First-principles data

## InCa$_3$N$_3$(0 1 0) surface (Cmcm), terminated by In over Ca$_2$N$_3$, from the bulk band edges
hybrid DFT (HSE06) results
surface ionisation energy: 3.92 eV

## PaMgI$_6$ (C2/m)
r²SCAN+rVV10 results
electron effective mass along [101]: 4.1 m0
electron effective mass along [10−1]: 18 m0

## manganese aluminum germanide (MnAlGe) (Cm)
DFT (r2SCAN) results
avg. Im ε$_{inter}$ for λ from 800 to 2500 nm: 34

## ZnCo$_3$Zr$_4$ (Pmm2)
DFT (r2SCAN) results
volume dependence of the magnetic moment, ∂ln m/∂ln V: 2.81
inverse volume compressibility: 123 GPa

## AlGaP$_2$ (R3m), aluminum-on-gallium antisite (AlGa), growth conditions giving the lowest defect formation energy
r²SCAN with HSE06 band edges results
formation energy with the Fermi level at midgap: 0.00 eV

## BiAgCu$_4$ (F-43m)
DFT (r2SCAN) results
volume per atom: 15.0 Å³ per atom

## GaAuTi (F-43m)
DFT (PBEsol) results
Voigt-Reuss-Hill Poisson ratio ν$_{VRH}$: 0.333
isotropic aggregate V$_P$: 4.552 km s⁻¹
polycrystalline transverse sound velocity: 2.277 km s⁻¹
Debye temperature Θ$_D$ from the average sound velocity: 289.3 K

## PtIr$_2$Mg$_3$La$_3$ (P-62m)
DFT (r2SCAN) results
CIELAB lightness: 78
CIE 1976 a* coordinate: -1
color parameter b*: 1
chroma in the CIE L*a*b* colour space: 1

## TaPd12Ga3 (P4/mmm)
DFT (r2SCAN) results
enthalpy of formation: -0.50 eV atom⁻¹

## lanthanum trialuminide (LaAl$_3$) (Pmmn)
r²SCAN+SOC results
volume per atom: 22.2 Å³ per atom

## R-3m Ti$_5$Al$_2$C$_3$(0001) on top of Pnma Pd$_3$B(001)
r²SCAN+rVV10 results
ideal work of separation: 4.35 J/m2
d$_{min}$ (film–substrate): 2.34 Å
contact potential difference V$_{CPD}$: -0.239 eV

## InCo$_2$Nb$_2$Sb (I-42d), electrons as charge carriers
HSE06 + spin-orbit coupling results
S (600 K, doping 1e+18 cm⁻³): -670 μV/K
S (600 K, doping 1e+19 cm⁻³): -473 μV/K
S (600 K, doping 1e+20 cm⁻³): -280 μV/K
S (600 K, doping 1e+21 cm⁻³): -112 μV/K

## AgSrSF (P4/nmm), chlorine incorporated on the sulfur sublattice (ClS)
r²SCAN with HSE06 band edges results
remark: further charges may be stable; The perfect crystal gains by a distortion that a defect or a carrier set off in another calculation, so it is probably unstable at 0 K, and these numbers are for the undistorted form
trap level E$_t$ − E$_v$ (+/-): 2.05 eV
trap depth E$_c$ − E$_t$ (+/-): 0.27 eV

## GaAu$_4$Mg$_2$Y (R-3m)
DFT (r2SCAN) results
real part ε$_1$ of the complex permittivity for 633 nm light: -11
imaginary part of the dielectric function at 633 nm: 23

## Sn$_2$Zn$_2$As$_3$P (C2), evaluated at temperature T = 600 K
r²SCAN+rVV10 results
lattice thermal conductivity along the a axis: 8.4 W/(m K)
κ$_{lat}$ (b axis): 8.5 W/(m K)
κ$_L$,c: 7.9 W/(m K)

## orthorhombic NiGe (Pnma), dilute As solute
DFT (r2SCAN) results
remark: it replaces Ge
E$_{sol}$ at the solubility limit: 0.12 eV
volume change: 1.0 Å³ per solute atom

## ZnCd$_2$HgTe$_4$ (I-4)
PET-MAD-S 1.6 (machine-learned potential) results
minimum optical phonon frequency ω$_{min}$ at the Γ point (imaginary modes negative): 34.64 cm-1
Tr(κ$_L$)/3 at 300 K: 1.937 W/(m K)
in-plane (⊥ c) lattice thermal conductivity at 300 K: 2.038 W/(m K)
κ$_L$ along the c axis at 300 K: 1.733 W/(m K)
mean κ$_{lat}$ of the monoisotopic crystal at T = 300 K: 1.947 W/(m K)

## Al$_2$Ag$_5$Sr (Immm)
DFT (r2SCAN) results
imaginary part of the interband dielectric function at 0.5 eV: 76
imaginary part of the interband dielectric function at 0.75 eV: 49
imaginary part of the interband dielectric function at 1 eV: 40
imaginary part of the interband dielectric function at 1.25 eV: 26
imaginary part of the interband dielectric function at 1.5 eV: 18
imaginary part of the interband dielectric function at 2 eV: 7.8

## Pbcn W$_2$C(010) on top of Fd-3m Si(110)
r²SCAN+rVV10 results
d$_{min}$ (film–substrate): 1.87 Å
interfacial dipole shift: -0.542 eV

## GaNb(0 0 1) surface (I4$_1$/amd), film thickness 9.8 Å
hybrid DFT (HSE06) results
calculated bandgap energy: 0.00 eV

## GdK$_3$F$_6$ (P2$_1$/c)
r²SCAN shifted to the HSE06 gap results
zero-frequency electronic refractive index: 1.40
ε$_{inf}$: 1.97
optical constant n at 589 nm: 1.41
birefringence in the long-wavelength limit: 0.006
birefringence value (Δn) at λ = 589 nm: 0.006
V$_d$: 100

## MgHg5S3Se3 (P3m1)
DFT (r2SCAN) results
volume per atom: 27.2 Å³ per atom

## Ba2LaBiO6 (R-3)
DFT (PBEsol) results
remark: without LO-TO splitting
ω$_{max}$(Γ): 632 cm-1

## ZrAg$_2$Rb$_2$Se$_3$S (P1)
hybrid DFT (HSE06) results
calculated min. direct gap: 3.01 eV
calculated fundamental gap including spin–orbit effects: 2.65 eV